DFT results

Compound  Symmetry  System  Theory  Remark  ΔE_f [eV per atom]
HfTaNbIr  F-43m  -  r²SCAN  -  -0.5
C14H21NO3  P2_1  -  r2SCAN+rVV10  -  -0.3
Ba3Si2B6O16  P-1  -  r²SCAN  -  -3.0
InAlS3  Cmc2_1  -  r2SCAN+rVV10  -  -0.9
TlSnGe2Br8  P-1  -  r2SCAN+rVV10  -  -0.6
W4Mo3Cr  P4/mmm  -  r²SCAN  -  0.1
W2ReS5Te  Cm  -  rVV10  -  -0.6
Nb2VC3  P4/mmm  -  GGA-PBEsol  -  -0.5
Ba2PbS3  P-3m1  P3m1 order with 17% unlike pairs  LDA  doubtful: it includes the strain energy of another functional's geometry  -1.7
SrCa3Cd2O6  C2/m  -  r²SCAN  -  -2.5
KMgInCl6  P-31c  -  r2SCAN+rVV10  -  -1.9
CoCu3Al6  P3m1  -  GGA-PBEsol  -  -0.3
Nb2V6SiGe3  C2  -  MACE-MPA-0 (machine-learned potential)  -  -0.3
CaMn6AlGe5  Cm  -  r²SCAN  -  -0.2
C8H18BrLiN2O4  Fdd2  -  r2SCAN+rVV10  -  -0.5
IrPtSi2  Pmc21  -  TM  -  -0.8
1T-vanadium(IV) selenide  -  -  SCAN  -  -0.8
Ca3Y3As2PS3  Cm  -  HSE  -  -2.0
BaScNi4P4  P4/mmm  -  r²SCAN  -  -0.9
NiCu5Zn2  P4/mmm  -  r²SCAN  -  -0.1
YNi2  P6/mmm  -  r²SCAN  -  -0.3
Mg2Zn2S3Se  Amm2  -  MACE-MPA-0 (machine-learned potential)  -  -1.1
RbBiO2  C2/c  -  r²SCAN  -  -1.5
Ba2Cu3O4Cl2  I4/mmm  -  rVV10  -  -1.7
ScHfZnGa  P4mm  -  r²SCAN  -  -0.4
CdInBiTe  R3m  -  SG4  -  -0.1
CsNaWF6  P-31c  -  r2SCAN+U  -  -2.9
Rb2Se2O7  C2/c  -  r²SCAN  -  -1.2
ZrTi2Fe4As4  Pm  -  r²SCAN  -  -0.6
cubic rubidium hexaiodotellurate(IV)  -  -  revTPSS  -  -0.8
MoMnIr6  P-6m2  -  r2SCAN+rVV10  not the ground state; doubtful: it includes the strain energy of another functional's geometry  -0.3
Co6SiGe2  P-62m  -  optB88-vdW  -  -0.1